Computed values

crystal, symmetry, system, functional, "E_m (Cu_i, lowest-barrier path) [eV]"
Sr2BeTiO5 (strontium beryllium titanium oxide), No. 74, "ion: Cu, by: interstitial, directions: 1", "r2SCAN (on a learned potential's structures, which DFT didn't relax again where its forces were small, with any size correction from that potential's own relaxations)", 0.9